Calculations on Tl₂Te₃O₇ (P1̄) with r²SCAN yield an elastic constant C24 of 0.7 GPa, an elastic constant C25 of -0.1 GPa, an elastic constant C26 of 2.0 GPa, an elastic constant C34 of 2.9 GPa, an elastic constant C35 of -0.2 GPa and an elastic constant C36 of 0.0 GPa. With r²SCAN, we obtain for Nd₂Zn₅Sn (Cmcm) an elastic constant C11 of 147 GPa, an elastic constant C12 of 38.0 GPa, an elastic constant C13 of 49.9 GPa, an elastic constant C22 of 151 GPa, an elastic constant C23 of 31.7 GPa and an elastic constant C33 of 156 GPa. Calculations on MnTiV₂O₆ (P1) with r2SCAN+U yield an elastic constant C11 of 314 GPa, an elastic constant C12 of 161 GPa, an elastic constant C13 of 137 GPa, an elastic constant C22 of 314 GPa, an elastic constant C23 of 140 GPa and an elastic constant C33 of 293 GPa. Calculations on C₄H₅F₂NO₂ (P2₁/c) with r2SCAN+rVV10 yield an elastic constant C46 of 1.9 GPa. With r²SCAN, we obtain for CaFe₆As₄ (P6̄m2) an elastic constant C11 of 160 GPa, an elastic constant C12 of 39.3 GPa, an elastic constant C13 of 42.2 GPa, an elastic constant C33 of 167 GPa and an elastic constant C44 of 48.3 GPa. Calculations on ZnGe(PO₄)₂ (C2/m) with r²SCAN yield an elastic constant C46 of 16.2 GPa. Calculations on Ba2IrGa2 (R-3m) with r2SCAN+rVV10 yield an elastic constant C11 of 84.8 GPa, an elastic constant C12 of 49.5 GPa, an elastic constant C13 of 3.3 GPa, an elastic constant C33 of 31.9 GPa, an elastic constant C44 of 0.2 GPa and an elastic constant C14 of -0.8 GPa. With r²SCAN, we obtain for Y₃ZnAl₂ (P4/mmm) an elastic constant C11 of 98.0 GPa, an elastic constant C12 of 45.9 GPa, an elastic constant C13 of 53.7 GPa, an elastic constant C33 of 92.0 GPa, an elastic constant C44 of 66.6 GPa and an elastic constant C66 of 65.8 GPa. Calculations on CaIn₁₅Sn₄ (P4/mmm) with r²SCAN yield an elastic constant C11 of 43.1 GPa, an elastic constant C12 of 40.1 GPa, an elastic constant C13 of 39.3 GPa, an elastic constant C33 of 40.9 GPa, an elastic constant C44 of 7.3 GPa and an elastic constant C66 of 6.7 GPa. With r2SCAN+U, we obtain for Cs₂RbV₃F₁₂ (P1̄) an elastic constant C24 of -6.2 GPa, an elastic constant C25 of -1.8 GPa, an elastic constant C26 of 11.2 GPa, an elastic constant C34 of -6.7 GPa, an elastic constant C35 of 9.8 GPa and an elastic constant C36 of 1.1 GPa. Calculations on TiVMo (P3m1) with r²SCAN yield an elastic constant C11 of 236 GPa, an elastic constant C12 of 151 GPa, an elastic constant C13 of 125 GPa, an elastic constant C33 of 254 GPa, an elastic constant C44 of 84.6 GPa and an elastic constant C14 of 11.9 GPa. With r2SCAN+rVV10, we obtain for C₁₀H₈AgN₃O₂ (P2/c) an elastic constant C46 of -2.9 GPa. Calculations on Nd2Ti4O11 (C2/c) with r²SCAN yield an elastic constant C46 of 2.8 GPa. With r²SCAN, we obtain for Rb₂CuCr₄O₁₄·2H₂O (P1̄) an elastic constant C11 of 23.2 GPa, an elastic constant C12 of 16.0 GPa, an elastic constant C13 of 12.5 GPa, an elastic constant C22 of 29.3 GPa, an elastic constant C23 of 13.8 GPa and an elastic constant C33 of 53.2 GPa. With r²SCAN, we obtain for SrCaMg₂Sn₂ (P3m1) an elastic constant C11 of 91.8 GPa, an elastic constant C12 of 26.7 GPa, an elastic constant C13 of 20.9 GPa, an elastic constant C33 of 47.0 GPa, an elastic constant C44 of 36.8 GPa and an elastic constant C14 of 2.7 GPa. With r2SCAN+rVV10, we obtain for TiSn₆F₁₆ (C2/c) an elastic constant C11 of 35.8 GPa, an elastic constant C12 of 7.4 GPa, an elastic constant C13 of 26.5 GPa, an elastic constant C22 of 42.7 GPa, an elastic constant C23 of 14.3 GPa and an elastic constant C33 of 54.0 GPa. With r²SCAN, we obtain for Sr₂FeN₂ (P1̄) an elastic constant C44 of 29.5 GPa, an elastic constant C55 of 32.2 GPa, an elastic constant C66 of 31.9 GPa, an elastic constant C14 of -6.9 GPa, an elastic constant C15 of 0.5 GPa and an elastic constant C16 of 1.5 GPa. With r²SCAN, we obtain for TmRuGa₃ (Pm3̄m) an elastic constant C11 of 183 GPa, an elastic constant C12 of 97.1 GPa and an elastic constant C44 of 87.3 GPa. With r2SCAN+rVV10, we obtain for C₇H₁₄N₂O₄ (P1̄) an elastic constant C24 of -1.7 GPa, an elastic constant C25 of 0.5 GPa, an elastic constant C26 of 4.7 GPa, an elastic constant C34 of 1.2 GPa, an elastic constant C35 of 2.7 GPa and an elastic constant C36 of 3.1 GPa. Calculations on Ce₄B₂N₅ (C2/m) with r²SCAN yield an elastic constant C44 of 79.9 GPa, an elastic constant C55 of 108 GPa, an elastic constant C66 of 80.3 GPa, an elastic constant C15 of -6.3 GPa, an elastic constant C25 of -2.9 GPa and an elastic constant C35 of 11.1 GPa. Calculations on Nd₂PdGa₁₂ (P4/nbm) with r²SCAN yield an elastic constant C11 of 121 GPa, an elastic constant C12 of 48.4 GPa, an elastic constant C13 of 55.9 GPa, an elastic constant C33 of 166 GPa, an elastic constant C44 of 55.2 GPa and an elastic constant C66 of 41.7 GPa. Calculations on Hf₃TiFe₄ (P4/mmm) with r²SCAN yield an elastic constant C11 of 329 GPa, an elastic constant C12 of 80.6 GPa, an elastic constant C13 of 82.8 GPa, an elastic constant C33 of 354 GPa, an elastic constant C44 of 72.5 GPa and an elastic constant C66 of 77.2 GPa. Calculations on YbBeF₄ (P2₁/c) with r²SCAN yield an elastic constant C11 of 143 GPa, an elastic constant C12 of 42.1 GPa, an elastic constant C13 of 47.0 GPa, an elastic constant C22 of 148 GPa, an elastic constant C23 of 52.7 GPa and an elastic constant C33 of 133 GPa. With r2SCAN+U, we obtain for AgFeSi₂O₆ (C2/c) an elastic constant C44 of 55.5 GPa, an elastic constant C55 of 50.4 GPa, an elastic constant C66 of 65.8 GPa, an elastic constant C15 of 18.8 GPa, an elastic constant C25 of 14.8 GPa and an elastic constant C35 of 7.2 GPa. With r2SCAN+rVV10, we obtain for Cs₃SmP₂S₈ (P2₁/c) an elastic constant C46 of -2.0 GPa. With r2SCAN+rVV10 and r2SCAN, we obtain for BaSrAuAs (F4̄3m) an elastic constant C11 of 93.4 GPa, an elastic constant C12 of 20.9 GPa and an elastic constant C44 of 19.7 GPa. Calculations on Sc₄As₂TeSe (P2/m) with r²SCAN yield an elastic constant C11 of 153 GPa, an elastic constant C12 of 42.6 GPa, an elastic constant C13 of 53.6 GPa, an elastic constant C22 of 153 GPa, an elastic constant C23 of 52.4 GPa and an elastic constant C33 of 137 GPa. Calculations on Ca₅SnTe₆ (C2/m) with r2SCAN+rVV10 yield an elastic constant C46 of 12.0 GPa. With r2SCAN+rVV10, we obtain for Cs₂AuPS₄ (Pbcm) an elastic constant C11 of 31.6 GPa, an elastic constant C12 of 10.2 GPa, an elastic constant C13 of 5.0 GPa, an elastic constant C22 of 45.6 GPa, an elastic constant C23 of 9.5 GPa and an elastic constant C33 of 40.3 GPa. With r²SCAN, we obtain for SrCaAg2P2 (P-3m1) an elastic constant C11 of 149 GPa, an elastic constant C12 of 57.9 GPa, an elastic constant C13 of 30.0 GPa, an elastic constant C33 of 83.4 GPa, an elastic constant C44 of 33.2 GPa and an elastic constant C14 of 5.6 GPa. With r²SCAN, we obtain for Ni₂₁SnB₂₀ (Pm3̄m) an elastic constant C11 of 369 GPa, an elastic constant C12 of 131 GPa and an elastic constant C44 of 87.3 GPa. Calculations on Sc₂FeSi₂ (C2/m) with r²SCAN yield an elastic constant C46 of 1.9 GPa.